{"compound": "monoclinic rubidium manganese fluoride RbMnF4", "space_group": "P2_1/c", "method": "r²SCAN+U", "heat capacity at constant volume (50 K) [J/(mol K)]": 37.2, "heat capacity at constant volume (100 K) [J/(mol K)]": 75.0, "heat capacity at constant volume (200 K) [J/(mol K)]": 112.8, "heat capacity at constant volume (298 K) [J/(mol K)]": 129.0, "heat capacity at constant volume (600 K) [J/(mol K)]": 143.4, "heat capacity at constant volume (1000 K) [J/(mol K)]": 147.6}
{"compound": "monoclinic Hf1 S1 Sb1", "space_group": "C2/m", "method": "DFT (r2SCAN)", "energy above the convex hull [meV/atom]": 80, "cohesive energy Ec [eV per atom]": 5.01, "density of states at the Fermi level [per eV per atom]": 0.30, "bare Sommerfeld coefficient [mJ/(mol K²)]": 2.10, "theoretical density [g cm⁻³]": 7.81, "heat of formation with spin-orbit effects included [eV per atom]": -1.059}
{"compound": "cubic magnesium iridium silicide MgIr2Si", "space_group": "Fm-3m", "method": "DFT (r2SCAN)", "energy above the convex hull [meV/atom]": 69, "cohesive energy Ec [eV per atom]": 5.75, "density of states at the Fermi level [per eV per atom]": 0.20, "bare Sommerfeld coefficient [mJ/(mol K²)]": 1.92, "theoretical density [g cm⁻³]": 13.58, "heat of formation with spin-orbit effects included [eV per atom]": -0.562}
{"compound": "orthorhombic ordered CuFeCoSn0.5Ge1.5", "space_group": "Pmm2", "method": "PBEsol+DMFT", "Sommerfeld coefficient γ [mJ/(mol K²)]": 17.320}